DFT results

formula, symmetry, case, method, remark, result
Ca2AuP, P21/m, -, DFT (r2SCAN), -, bulk over shear modulus 1.77; longitudinal sound speed 4.31 km/s; transverse sound speed 2.44 km/s; mean sound speed 2.72 km/s; Debye temperature 282 K; minimum lattice thermal conductivity 0.62 W/(m K)
Cs2RbFeF6, "I4/m, No. 87", -, PET-OMat-S (machine-learned potential), -, elastic constant C44 7.94 GPa; Poisson's ratio (Hill average) 0.327; longitudinal speed of sound in a polycrystal 3.337 km/s; transverse speed of sound in a polycrystal 1.692 km/s; elastic Debye temperature 205.8 K
BaCu2P2, "P4/nmm, No. 129", "biaxial ε_∥ = +1.5%, (001) plane", DFT (r2SCAN), -, lattice constant a 4.364 Å; lattice constant c 9.740 Å; density 5.844 g/cm³; mean distance to the nearest neighbour 2.620 Å; shortest distance from Cu to its first shell of neighbours 2.425 Å; longest distance from Cu to its first shell of neighbours 2.597 Å
PdGaRhO6, "P42nm, No. 102", -, DFT (r2SCAN), -, mean spins with what they induce (Rh) 1.73 μB
Sr4BiAsO, I4mm, -, r2SCAN+rVV10, -, calculated least direct gap 1.46 eV; calculated band gap with spin-orbit coupling 1.03 eV
Ge2STe, "I-42d, No. 122", -, CHGNet 0.3.0 (machine-learned potential), -, volume 26.3 Å³ per atom
La8RhIr5, "I-4, No. 82", -, DFT (r2SCAN), "metallic, and in good metals electrons carry most of the heat", bulk over shear modulus 3.71; longitudinal sound speed 3.10 km/s; transverse sound speed 1.38 km/s; mean sound speed 1.56 km/s; Debye temperature 157 K; minimum lattice thermal conductivity 0.37 W/(m K)
BaLaMgRuO6, "I-4, No. 82", 99Ru Mössbauer parameters, DFT (r2SCAN), -, isomer shift against Ru metal (Ru) 0.06 mm/s; quadrupole coupling (Ru) -0.04 mm/s; field gradient Vzz (Ru) -0.53 ×10²¹ V/m²; field gradient's asymmetry (Ru) 0.06
tetragonal SrTiO3, "I4/mcm, No. 140", shear strain of +1.2% between the [110] and [001] directions, rigid-ion Morse (force field), doubtful, lowest optical phonon at the zone centre (negative if imaginary) 114.7 cm⁻¹
KBi(NO3)Cl3, "P21/c, No. 14", -, DFT (r2SCAN), -, field gradient Vzz (K) -0.67 ×10²¹ V/m²; field gradient's asymmetry (K) 0.63; quadrupole coupling size (K) 0.972 MHz; highest NQR line (K) 0.517 MHz; field gradient Vzz (Bi) -20.3 ×10²¹ V/m²; field gradient's asymmetry (Bi) 0.49
monoclinic CoAs2, -, "Ge replacing As, Wyckoff site 4e at 0.35, 0.63, 0.13, growth conditions giving the lowest defect formation energy", r2SCAN with HSE06 band edges, -, formation energy with Fermi level at valence band top (charge 0) 0.58 eV; formation energy with Fermi level at valence band top (charge -1) 0.59 eV
InTa(PO4)2(SO4), "Cc, No. 9", "In-on-Ta antisite, at the defect's most favorable μ limit", r2SCAN with HSE06 band edges, further charges may be stable, formation energy with Fermi level in mid gap 0.73 eV